{"compound": "osmium digermanide", "space_group": "C2/m", "method": "r2SCAN", "computed band-gap energy [eV]": 0.00}